According to PET-MAD-S 1.6 (machine-learned potential), PbSn4Te5 (#139) has a volume of the conventional unit cell of 662.6 Å³ and a number of formula units Z of 2.

At the HISS level, Ag2UF8 (I4/mmm) shows a unit cell volume (Z = 2) of 376.6 Å³.